When CrYbTeO6 in P-31c is calculated with r2SCAN+U, the ΔE_hull is 0.0 meV per atom, the ρ is 6.89 g/cm3 and the spin-orbit-corrected formation energy per atom is -2.282 eV per atom.

We ran r2SCAN+rVV10 on LaHCl2 in R3m and found that its ΔE_hull is 0.0 meV per atom, its E_coh per atom is 4.46 eV per atom and its ρ is 3.87 g/cm3.

When SbI3Cl8 in P-1 is calculated with r2SCAN+rVV10, the ΔE_hull is 0.0 meV per atom, the E_coh per atom is 2.07 eV per atom, the ρ is 3.50 g/cm3 and the spin-orbit-corrected formation energy per atom is -0.597 eV per atom.

We ran r²SCAN on calcium gallate in Fd-3m and found that its ΔE_hull is 93 meV per atom, its E_coh per atom is 5.10 eV per atom and its ρ is 4.93 g/cm3.

When YbAgRb2Cl6 in Fm-3m is calculated with r2SCAN+rVV10, the ΔE_hull is 0.0 meV per atom, the E_coh per atom is 3.57 eV per atom, the ρ is 3.86 g/cm3 and the spin-orbit-corrected formation energy per atom is -2.080 eV per atom.

We ran r2SCAN+rVV10 on AgCaCl4 in I41md and found that its ΔE_hull is 43 meV per atom, its E_coh per atom is 3.42 eV per atom and its ρ is 3.06 g/cm3.

We ran r2SCAN+U on MoTaSr2O6 in I4/m and found that its ΔE_hull is 0.0 meV per atom, its ρ is 6.93 g/cm3 and its spin-orbit-corrected formation energy per atom is -3.095 eV per atom.

We ran r2SCAN+U on MnP4O11 in P21/c and found that its ΔE_hull is 0.0 meV per atom and its ρ is 2.65 g/cm3.

We ran r2SCAN+rVV10 on AuCs2HCl6 in I4/mmm and found that its ΔE_hull is 0.0 meV per atom, its E_coh per atom is 2.92 eV per atom, its ρ is 4.09 g/cm3 and its spin-orbit-corrected formation energy per atom is -1.365 eV per atom.

When PbFr2F8 in C2/m is calculated with r²SCAN, the ΔE_hull is 61 meV per atom, the ρ is 4.08 g/cm3 and the spin-orbit-corrected formation energy per atom is -2.063 eV per atom.

We ran r2SCAN+rVV10 on MgBaSe2 in Cmcm and found that its ΔE_hull is 28 meV per atom, its E_coh per atom is 4.27 eV per atom and its ρ is 4.52 g/cm3.

When C18H9Cl2N3O3 in P-1 is calculated with r2SCAN+rVV10, the ΔE_hull is 383 meV per atom, the E_coh per atom is 5.35 eV per atom and the ρ is 1.65 g/cm3.

When La3TlRb4O8 in R-3m is calculated with r²SCAN, the ΔE_hull is 37 meV per atom, the E_coh per atom is 4.84 eV per atom, the ρ is 5.93 g/cm3 and the spin-orbit-corrected formation energy per atom is -2.357 eV per atom.

We ran r2SCAN+rVV10 on ZnN4H8Te in P21 and found that its ΔE_hull is 157 meV per atom, its E_coh per atom is 3.21 eV per atom, its ρ is 2.95 g/cm3 and its spin-orbit-corrected formation energy per atom is -0.200 eV per atom.

We ran r2SCAN+rVV10 on TlRhCl6 in C2 and found that its ΔE_hull is 0.0 meV per atom, its E_coh per atom is 2.96 eV per atom, its ρ is 4.32 g/cm3 and its spin-orbit-corrected formation energy per atom is -0.948 eV per atom.